Calculated properties

SrVAsO6 (space group P-31c), electrons
functional: r2SCAN + SOC
highest power factor over relaxation time (300 K): 9.6 ×10¹⁰ W/(m K² s)
highest power factor over relaxation time (600 K): 17 ×10¹⁰ W/(m K² s)
highest power factor over relaxation time (900 K): 21 ×10¹⁰ W/(m K² s)